DFT results

Calculations on Nb2Ni in I4/mcm with DFT-r2SCAN yield an energy above the convex hull of 0.0 meV per atom, a cohesive energy (E_coh) of 6.01 eV/atom, a density of states at the Fermi energy of 1.18 per eV per atom, a Sommerfeld parameter γ from the bare DOS at E_F of 8.34 mJ/(mol K²) and a ρ of 8.69 g/cc.